{"compound": "amorphous Sn65Zn35 oxide", "method": "r2SCAN+rVV10", "remark": "a learned potential made the glass", "average BEC of O [e]": -2.07, "average BEC of Sn [e]": 4.05, "average BEC of Zn [e]": 2.25}
{"compound": "FeB-type HfSi", "space_group": "Pnma", "method": "r2SCAN meta-GGA", "phonon cutoff energy [meV]": 52}
{"compound": "cubic SrTe (100) covered by B2 HoRh (110), fit 2", "method": "r2SCAN+rVV10", "shortest interfacial contact distance [Å]": 2.76, "interface dipole barrier [eV]": 1.24}
{"compound": "tetragonal BPSe4", "space_group": "No. 82", "method": "r2SCAN meta-GGA", "mean longitudinal optical phonon energy [meV]": 42}
{"compound": "monoclinic C7H8N2O", "space_group": "No. 15", "method": "r2SCAN+rVV10", "atomic volume [Å^3/atom]": 9.0}
{"compound": "YTi2CoIr", "space_group": "I4mm", "method": "r2SCAN meta-GGA", "modulus of rigidity [GPa]": 42.1, "E [GPa]": 115, "negative ratio of transverse to axial strain": 0.36, "ρ_calc [g/cm³]": 8.09, "bulk modulus B [GPa]": 141, "universal anisotropy index A^U": 0.43}
{"compound": "rhombohedral Ag3Bi3ZrS8", "space_group": "No. 166", "method": "r2SCAN meta-GGA", "C11 [GPa]": 112, "C12 [GPa]": 45.1, "C13 [GPa]": 41.6, "C33 [GPa]": 67.7, "C44 [GPa]": 10.2, "C14 [GPa]": -1.5}
{"compound": "monoclinic FePSe", "space_group": "No. 14", "method": "r2SCAN + SOC", "remark": "The undoped crystal's own electrons and holes change the coefficient by 10 μV/K or more up to 10¹⁸ per cm³ at 300 K, up to 10²⁰ at 600 K and up to 10²⁰ at 900 K, and the second set's often at heavier doping and lower temperature too. Those values, of which some even have their sign reversed, hang on the gap, and on giving electrons and holes the same relaxation time. r2SCAN usually makes a gap too narrow. HSE06 gives these bands a gap of 0.94 eV", "Seebeck coefficient along the maximum-conductivity direction at zero doping and T = 300 K [μV K⁻¹]": 158, "Seebeck coefficient along the maximum-conductivity direction at zero doping and T = 600 K [μV K⁻¹]": 44, "Seebeck coefficient along the maximum-conductivity direction at zero doping and T = 900 K [μV K⁻¹]": -39, "Seebeck coefficient S of the undoped material at room temperature along the axis of second-highest conductivity [μV K⁻¹]": -95, "Seebeck coefficient S of the undoped material at 600 K along the axis of second-highest conductivity [μV K⁻¹]": -50, "Seebeck coefficient S of the undoped material at 900 K along the axis of second-highest conductivity [μV K⁻¹]": 60}
{"compound": "Rb2ErTmSe4", "space_group": "P2/m", "method": "r2SCAN+rVV10 shifted to the HSE06 gap", "remark": "4f levels left out", "calculated onset–gap separation (E_onset − E_gap) [eV]": 0.84, "direct absorption edge (α = 10 μm⁻¹) [eV]": 3.64, "direct contribution to the absorption coefficient at 589 nm [per μm]": 0.00, "ideal solar cell efficiency for a 0.5 μm thick absorber with direct absorption only [%]": 0.7}
{"compound": "CrAgAl2", "space_group": "P4/mmm", "method": "r2SCAN meta-GGA", "ω_p [eV]": 4.07, "RMS Fermi velocity [×10⁵ m/s]": 6.31, "product of electrical resistivity ρ and carrier mean free path λ [×10⁻¹⁶ Ω m²]": 19.3, "minimum plasma frequency [eV]": 4.02, "plasma frequency along the direction where it is highest [eV]": 4.09, "ρλ product along the best axis [×10⁻¹⁶ Ω m²]": 19.1}
{"compound": "Ga5P3Se3", "space_group": "Pmm2", "system": "holes", "method": "HSE06 + SOC", "thermopower at 600 K for a doping level of 1e+18 cm⁻³ [μV K⁻¹]": 586, "thermopower at 600 K for a doping level of 1e+19 cm⁻³ [μV K⁻¹]": 388, "thermopower at 600 K for a doping level of 1e+20 cm⁻³ [μV K⁻¹]": 192, "thermopower at 600 K for a doping level of 1e+21 cm⁻³ [μV K⁻¹]": 44}
{"compound": "tetragonal Ag12Au3In", "space_group": "No. 123", "method": "r2SCAN meta-GGA", "atomic volume [Å^3/atom]": 17.6}
{"compound": "tetragonal Ba2Mn2S5", "space_group": "No. 123", "method": "r2SCAN meta-GGA", "C11 [GPa]": 86.8, "C12 [GPa]": 72.7, "C13 [GPa]": 29.4, "C33 [GPa]": 68.9, "C44 [GPa]": 18.3, "C66 [GPa]": 33.4}
{"compound": "(100) orthorhombic BeSiAsP surface", "space_group": "No. 24", "method": "r2SCAN+rVV10", "surface energy γ [J/m²]": 1.36}
{"compound": "orthorhombic FrYbCuS3", "space_group": "No. 63", "method": "HSE06 hybrid DFT", "size of the largest magnetic moment inside any ytterbium atomic sphere [μB]": 0.97, "size of the largest magnetic moment inside any copper atomic sphere [μB]": 0.47, "size of the largest magnetic moment inside any sulfur atomic sphere [μB]": 0.15}
{"compound": "trigonal Rb3KAu6S5", "space_group": "No. 157", "method": "r2SCAN+rVV10", "m_e* in the ab plane [m_e]": 0.55, "electron effective mass along the c axis [m_e]": 0.92}